{"formula": "cubic PbAu₂", "sg": "Fd3̄m, #227", "xc": "DFT-r2SCAN", "conventional cell volume [Å³]": 521.4, "number of atoms in the cell": 24, "volume per atom [Å³]": 21.72}
{"formula": "orthorhombic LaCa₂Ba₃Si₃", "sg": "Pmmn, #59", "xc": "DFT-PBE", "conventional cell volume [Å³]": 617.2, "number of formula units Z": 2}
{"formula": "RbUV2O8", "sg": "P-3m1", "xc": "r²SCAN+U", "conventional cell volume (12 atoms) [Å³]": 227.3, "volume per atom [Å³]": 18.94}
{"formula": "mohite (SnCu₂S₃)", "xc": "DFT-PBE", "conventional cell volume [Å³]": 496.6, "number of formula units Z": 4}
{"formula": "LaYBi", "sg": "P4/nmm", "xc": "r²SCAN+D3(BJ)+SOC", "conventional cell volume [Å³]": 192.7, "number of atoms in the cell": 6}
{"formula": "monoclinic Al₂Ag₃Cu₃Ni₂", "sg": "Pm, #6", "xc": "DFT-PBEsol", "conventional cell volume (10 atoms) [Å³]": 135.2}
{"formula": "monoclinic GaCuOS", "sg": "P2₁/c, #14", "xc": "DFT-HSE06", "conventional cell volume (Z = 4) [Å³]": 274.5}
{"formula": "monoclinic Sn₂Co₁₀Mn₅Sb₃", "sg": "C2/m, #12", "xc": "DFT-r2SCAN", "conventional cell volume (40 atoms) [Å³]": 529.2}
{"formula": "orthorhombic AgRbSe", "sg": "Cmcm, #63", "xc": "r²SCAN+rVV10", "conventional cell volume [Å³]": 373.2, "number of formula units Z": 4}
{"formula": "HfZrCoP", "sg": "P21/m", "xc": "PW91", "conventional cell volume (8 atoms) [Å³]": 132.1}
{"formula": "orthorhombic Be₂Rh", "sg": "Cmcm, #63", "xc": "DFT-PBEsol", "conventional cell volume [Å³]": 116.9, "number of formula units Z": 4}
{"formula": "cubic CrSi₂", "sg": "Fm3̄m, #225", "xc": "DFT-r2SCAN", "conventional cell volume [Å³]": 185.2, "number of atoms in the cell": 12}
{"formula": "tetragonal ZnSc₂Zr₃", "sg": "P4/mmm, #123", "xc": "DFT-HSE06", "conventional cell volume [Å³]": 133.1, "number of formula units Z": 1}
{"formula": "cubic Co₃FeTi₄", "sg": "Im3̄m, #229", "xc": "PET-OMat-S (machine-learned potential)", "conventional cell volume [Å³]": 210.2, "number of formula units Z": 2}
{"formula": "rhombohedral MoZrLiNaO₆", "sg": "R3, #146", "xc": "MACE-MPA-0 (machine-learned potential)", "conventional cell volume (hexagonal axes) [Å³]": 361.5, "number of atoms in the cell": 30}
{"formula": "cubic InNaCs₂Br₆", "sg": "Fm3̄m, #225", "xc": "TM", "conventional cell volume (40 atoms) [Å³]": 1343}